First-principles data

| Formula | Space group | Theory | Remark | Result |
|---|---|---|---|---|
| Ba2Bi | I4/mmm | the RPA on formation and cohesion (on r2SCAN's orbitals) | - | ACFDT-RPA formation energy -0.95 eV per atom; E_coh (RPA) 2.98 eV per atom |
| SrAs2O6 | No. 162 | the RPA on formation and cohesion (on r2SCAN's orbitals) | from grey As | ACFDT-RPA formation energy -2.06 eV per atom |
| Zn2SnS4 | I-42m | the RPA on formation and cohesion (on r2SCAN's orbitals) | from white Sn | ACFDT-RPA formation energy -0.78 eV per atom |